{"compound": "MnCo2Bi3S6", "space_group": "C2/m", "method": "PET-OMat-S (machine-learned potential)", "conventional cell volume [Å³]": 492.5, "number of formula units Z": 2, "volume per atom [Å³]": 20.52}
{"compound": "In2SeS", "space_group": "R3m", "method": "PBE+D3(BJ)", "conventional cell volume (hexagonal axes) [Å³]": 332.4, "number of formula units Z": 3}
{"compound": "YCo6Ge6 (yttrium cobalt germanide)", "space_group": "P6/mmm, no. 191", "method": "r2SCAN meta-GGA", "conventional cell volume [Å³]": 172.0, "number of formula units Z": 1, "volume per atom [Å³]": 13.23}
{"compound": "BOF", "space_group": "P21, no. 4", "method": "r2SCAN+rVV10", "conventional cell volume (6 atoms) [Å³]": 66.54, "volume per atom [Å³]": 11.09}
{"compound": "PdNiSi", "space_group": "P-62m", "method": "PET-OMat-S (machine-learned potential)", "conventional cell volume [Å³]": 114.6, "number of atoms in the cell": 9, "volume per atom [Å³]": 12.73}
{"compound": "CrVO3 (chromium vanadium oxide)", "space_group": "R3c, no. 161", "method": "r2SCAN meta-GGA", "remark": "not the ground state", "conventional cell volume (hexagonal axes, Z = 6) [Å³]": 299.3}
{"compound": "MnNiP (manganese nickel phosphide)", "space_group": "P-62m, no. 189", "method": "DFT (PBE)", "conventional cell volume [Å³]": 103.5, "number of atoms in the cell": 9}
{"compound": "Y2Cu4AlSi3 (yttrium copper aluminum silicide)", "space_group": "P-4m2, no. 115", "method": "r2SCAN meta-GGA", "conventional cell volume [Å³]": 158.2, "number of atoms in the cell": 10}